crystal & symmetry & theory & remark & result \\
\hline
beta-bismuth tetratitanate & - & HSE & - & total magnetic moment 0.00 μB per formula unit \\
orthorhombic TaY$_2$LaO$_7$ & #63 & r²SCAN+rVV10 & - & magnetic moment 0.00 μB/formula unit \\
hexagonal BiGaMn$_6$ & #187 & GGA-PBE & another spin order may be lower & total spin moment per formula unit 10.73 μB \\
MnCo3Ga4 & I4/mmm & r²SCAN & - & magnetic moment per formula unit 0.00 μB \\
Li2Fe3SbO8 & P63mc & r²SCAN+U & - & magnetic moment 0.00 μB/formula unit \\
monoclinic Se$_5$S & #13 & r²SCAN+rVV10 & - & total spin moment 0.00 μB per formula unit \\
tetragonal FeTlRb$_2$O$_4$ & #82 & GGA-PBEsol & not the ground state & total spin moment per formula unit 4.99 μB \\
monoclinic SrP$_2$O$_4$F$_4$ & #15 & r²SCAN & - & total magnetic moment per formula unit 0.00 μ_B \\
monoclinic rhodium germanide & #14 & r²SCAN & - & total magnetization 0.00 μB per formula unit \\
hexagonal ReMo$_3$S$_4$Se$_4$ & #187 & r²SCAN & another spin order may be lower & total spin moment 0.81 μB/formula unit \\
orthorhombic zirconium disilicide & #63 & r²SCAN & - & total magnetic moment 0.00 μB per formula unit \\
hexagonal NbLi$_3$O$_3$ & #187 & r²SCAN & - & magnetic moment per formula unit 0.00 μB \\
orthorhombic PtNiMn & #51 & GGA-PBE & - & net magnetic moment 0.00 μB/formula unit \\
chalcopyrite copper aluminum disulfide & #122 & HSE & - & total magnetic moment 0.00 μB per formula unit \\
TbCo2Ni3 & Cmmm & GGA-PBEsol & - & magnetic moment per formula unit 9.64 μB \\
Ti3In & Fm-3m & HISS & - & total magnetic moment 2.24 μB per formula unit \\
cubic CoMo$_4$Nb & #216 & rev-vdW-DF2 & not the ground state & net moment 1.78 μB/formula unit \\
tetragonal Nb$_2$Te & #129 & r²SCAN & the magnetic order is undecided & magnetic moment per formula unit 0.07 μB \\
Y$_{4}$MnFe$_{3}$Si$_{4}$ (yttrium manganese iron silicide) & P$\bar{4}$m2 & GGA-PBEsol & another spin order may be lower & total magnetic moment per formula unit 2.28 μB \\
rhombohedral InYTe$_3$ & #160 & optB86b-vdW & - & total magnetic moment 0.00 μB per formula unit \\
monoclinic CrInMn$_2$S$_6$ & #15 & r²SCAN+rVV10 & the magnetic order is undecided & net magnetic moment 11.0 μB/formula unit \\
monoclinic Zn$_3$Au$_9$Sr & #12 & r²SCAN & - & net magnetic moment 0.00 μB/formula unit \\
Cu3Au-type PtNi$_3$ & - & r²SCAN & - & total magnetic moment per formula unit 2.85 μB \\
trigonal Al$_3$Fe$_2$V & #164 & r²SCAN & - & total magnetic moment 0.00 μB per formula unit \\
tetragonal NiLaP & #109 & r²SCAN & - & net magnetic moment 0.00 μB/formula unit \\
monoclinic Fe$_2$PtRe & #12 & GGA-PBEsol & not the ground state & magnetic moment per formula unit 1.62 μB \\
cubic AlMnNi$_2$ & #225 & GGA-PBE & - & net moment per formula unit 4.14 μB \\
Mn4C2PSe & P-6m2 & BEEF-vdW & another spin order may be lower & magnetic moment 8.14 μB/formula unit \\
rhombohedral NiLa$_2$Sr & #160 & r²SCAN & - & magnetic moment 0.67 μB/formula unit \\
monoclinic TiLiSCl$_3$ & #10 & rev-vdW-DF2 & - & magnetic moment 0.00 μB/formula unit \\
ScZrZnGa3Al10 & P4mm & r²SCAN & - & magnetic moment per formula unit 0.00 μB \\
trigonal AlMgLiH$_6$ & #150 & r²SCAN & - & total spin moment per formula unit 0.00 μB \\